Computed values

PBEsol gives a Se substitutional on Te in tetragonal MgPd7As2Te2 [I4/mmm, No. 139] (1 in 4) an energy of substitution of 0.28 eV.

PET-OMAD-S (machine-learned potential) predicts that a Sb substitutional on Se (site 2 of 10) in a sheet of Hf3ZrTiSe10 (1 in 20) has an energy of substitution of 2.24 eV.

PET-OMat-S (machine-learned potential) gives a Ba substitutional on La in tetragonal MgLa2Si2 [P4/mbm, No. 127] (1 in 12) an energy of substitution of 1.35 eV.

LDA gives S substituting for Te in rock-salt GaTe [Fm-3m] (1 in 27) (remark: doubtful: it includes the strain energy of another functional's geometry) an energy of substitution of -0.34 eV.

r2SCAN gives Bi substituting for Ni in NiSi2 [Fm-3m] (1 in 16) (remark: doubtful) an energy of substitution of 6.94 eV.

PBEsol predicts that a Te substitutional on I in monoclinic BaH4O2I2 [C2/c, No. 15] (1 in 8) has an energy of substitution of 2.48 eV.

PBEsol predicts that a Si substitutional on C (4-fold site) in rhombohedral Al6C3N2 [R-3m, No. 166] (1 in 12) (remark: doubtful: it includes the strain energy of another functional's geometry) has an energy of substitution of 4.12 eV.

HSE06 gives Zr substituting for V in Ta2V3Mo [R-3m] (1 in 12) an energy of substitution of 1.96 eV.